DFT results

Ba5MgAg4 intermetallic in P4/mmm was studied in DFT-r2SCAN, where its elastic constant (C11) equals 38.4 GPa, its elastic constant (C12) equals 15.4 GPa, its elastic constant (C13) equals 16.5 GPa, its elastic constant (C33) equals 36.1 GPa, its elastic constant (C44) equals 12.3 GPa and its elastic constant (C66) equals 13.1 GPa.
Within DFT-r2SCAN, Tl2AmP4O12 in I-4 is found to have a nearest neighbours (P–O) of 1.48 Å, a nearest neighbours (Am–O) of 2.56 Å and a nearest neighbours (Tl–O) of 2.88 Å.
In4TeSe2S in Cm (-4.5% biaxial strain in the (100) plane) was studied in PET-MAD-S 1.6+D3(BJ) (machine-learned potential) (remark: without LO-TO splitting), where its top optical phonon equals 298 cm-1.
Within PET-MAD-S 1.6 (machine-learned potential), Pb6SnSe7 in R-3m is found to have an elastic constant C44 of 36.16 GPa, a Poisson's ratio (Hill average) of 0.295, a longitudinal speed of sound in a polycrystal of 3.158 km/s, a transverse speed of sound in a polycrystal of 1.702 km/s and an elastic Debye temperature of 183.5 K.
indium aluminum telluride (In5Al3Te12) in P1 was studied in r2SCAN+rVV10, where its density equals 5.25 g/cm³, its energy above competing phases equals 7 meV/atom and its cohesive energy equals 3.18 eV/atom.
The 193Ir Mössbauer resonance in HfRhIrPt intermetallic in Pmmm was studied in DFT-r2SCAN, where its isomer shift against Ir metal (Ir) equals 0.45 mm/s.
C18H14BrNO2 in P-1 was studied in r2SCAN+rVV10, where its hole mass (at 10° from [111]) equals 6.7 m_e and its hole mass (at 29° from [10−1]) equals 7.6 m_e.
Within r2SCAN with the coupling to phonons, Ti2WB2C2 in R-3m is found to have a Sommerfeld coefficient γ in r2SCAN of 5.73 mJ/(mol K²).
lithium tin oxide (Li4Sn3O8) in R-3m was studied in DFT-r2SCAN, where its electron density of states mass equals 0.39 m_e, its effective density of conduction states at 300 K equals 6.1e+18 per cm³, its distance to the next conduction band equals 2.59 eV, its hole mass equals 5.3 m_e, its hole density of states mass equals 22 m_e and its effective density of valence states at 300 K equals 2.6e+21 per cm³.
Within DFT-PBEsol, Pb2ZrHfO6 in P4mm (remark: without LO-TO splitting) is found to have a top optical phonon of 744 cm-1.
Within r2SCAN+rVV10, an Au(001) coating on tugarinovite-structured WO2(100) is found to have a work of separation of 1.36 J/m², a work of adhesion (at most twice the metal's surface energy) of 1.36 J/m², a contact angle of 91 degrees and a spacing of 2.12 Å.
CaYAgZn intermetallic in P4mm was studied in DFT-r2SCAN, where its shear modulus equals 26.5 GPa, its Young's modulus equals 67.6 GPa, its Poisson ratio equals 0.27, its density equals 5.24 g/cm³, its hydrostatic bulk modulus equals 49.6 GPa and its universal anisotropy index equals 0.12.
amorphous C0.31N0.28Si0.24H0.17 (2.571 g/cm3) was studied in r2SCAN+rVV10 (remark: a learned potential made the glass), where its pressure equals 1.2 GPa.
Within DFT-r2SCAN, copper hafnium sulfide (Cu2HfS3) in C2/m is found to have a distance to the next valence band of 0.08 eV.
Within DFT-HSE06, the (001) face of rubidium erbium copper sulfide (RbEr2Cu3S5) in Cmcm (half a plane of RbCuS termination above S, from the bulk band edges) (remark: 4f levels left out) is found to have a surface electron affinity of 2.06 eV.
cesium samarium copper selenide (CsSm2CuSe4) in Cmcm (at 300 K) was studied in r2SCAN+rVV10, where its lattice thermal conductivity equals 2.1 W/(m K), its isotopically pure lattice thermal conductivity equals 2.2 W/(m K), its lattice thermal conductivity in 100 nm grains equals 1.5 W/(m K), its lattice thermal diffusivity equals 1.5 mm²/s, its isochoric heat capacity equals 1.44 MJ/(m³ K) and its heat capacity weighted anharmonic linewidth percent of frequency equals 2.2.
cesium copper chloride (Cs2CuCl7) in I4/mmm was studied in DFT-HSE06, where its theoretical least direct gap equals 1.77 eV and its theoretical band gap with spin-orbit coupling equals 1.76 eV.
The antimony self-interstitial (Sb_i) in Sb2Te2S in R-3m was studied in r2SCAN+rVV10 with HSE06 band edges (remark: further charges may be stable), where its transition level above valence band (+3/+2) equals 0.45 eV, its transition level below conduction band (+3/+2) equals 0.01 eV, its transition level above valence band (+2/+1) equals 0.45 eV, its transition level below conduction band (+2/+1) equals 0.00 eV, its transition level above valence band (+1/0) equals 0.46 eV and its transition level below conduction band (+1/0) equals 0.00 eV.
Within DFT-r2SCAN, Mg2Pb3S5 in R-3m (+2% uniaxial strain along [1-100]) is found to have a lattice constant a of 4.033 Å, a lattice constant c of 49.93 Å, a density of 5.963 g/cm³, a mean distance to the nearest neighbour of 2.807 Å, a shortest distance from S to its first shell of neighbours of 2.672 Å and a longest distance from S to its first shell of neighbours of 2.979 Å.
Within DFT-r2SCAN, Mg3Au4Al in P4/mmm is found to have a volume of 17.1 Å³/atom.
Within r2SCAN+rVV10, a Mo5Ge3(100)/Sr2Si(100) junction, coincidence cell 2 is found to have a shortest distance across of 2.55 Å and an interface dipole of 2.15 eV.
zirconium ruthenium arsenide (Zr6RuAs2) in P-62m was studied in DFT-r2SCAN, where its resistivity times mean free path along worst axis equals 21.7 ×10⁻¹⁶ Ω m².
amorphous Ge18S30Te52 was studied in r2SCAN+rVV10 (remark: a learned potential made the glass; the alloy has partly unmixed; this method failed its lab check; its conductivities tend to be low), where its Allen-Feldman thermal conductivity (600 K) equals 0.135 W/(m K).
The (110) face of Ti3O3N2 in Cmcm (2 N termination above O, from the bulk band edges) was studied in DFT-r2SCAN, where its surface ionization energy equals 6.22 eV.